First-principles data

We ran r²SCAN+rVV10 on Ac4N2S3 in Pnnm, orthorhombic and found that its heat of formation is -2.15 eV per atom.

We ran DFT (r2SCAN) on yttrium sulfofluoride in C2/m, monoclinic and found that its heat of formation is -3.28 eV per atom.

We ran DFT (r2SCAN) on Zr2Pt4Al3 in Cmce and found that its heat of formation is -1.13 eV per atom.

We ran r²SCAN+rVV10 on Ca2HgSb in Amm2 and found that its heat of formation is -0.93 eV per atom.

We ran r²SCAN+U on Pd2NiRb2O6 in C2/m, monoclinic and found that its heat of formation is -1.10 eV per atom.

We ran rev-vdW-DF2 on Zn3Ag2Sc3 in P-62m, hexagonal (remark: doubtful: it includes the strain energy of another functional's geometry) and found that its heat of formation is -0.23 eV per atom.

We ran r²SCAN+rVV10 on KBBr4 in Pmn21 and found that its heat of formation is -1.04 eV per atom.

We ran SevenNet-l3i5+D3(BJ) (machine-learned potential) on C5H8Se3 in C2/c, monoclinic and found that its heat of formation is 0.01 eV per atom.

When Hg2Rb2TeO6 in C2/m, monoclinic is calculated with DFT (r2SCAN), the heat of formation is -1.08 eV per atom.

We ran DFT (LDA) on PbCa3O5 in P-43m, cubic and found that its heat of formation is -2.41 eV per atom.

When MgYCu2 in Fm-3m is calculated with DFT (LDA), the heat of formation is -0.20 eV per atom.

We ran DFT (r2SCAN) on SrMg3Pt2 in C2/m and found that its heat of formation is -0.73 eV per atom.

We ran DFT (r2SCAN) on ZnRh2Ti in P4/mmm, tetragonal and found that its heat of formation is -0.82 eV per atom.

When ZnHfN2 in I-42d is calculated with DFT-PBEsol, the heat of formation is -1.01 eV per atom.

When Zn5BeSe6 in P3m1, trigonal is calculated with DFT (r2SCAN), the heat of formation is -0.83 eV per atom.

When CuPt in P4/nmm, tetragonal is calculated with PET-MAD-S 1.6 (machine-learned potential), the heat of formation is -0.09 eV per atom.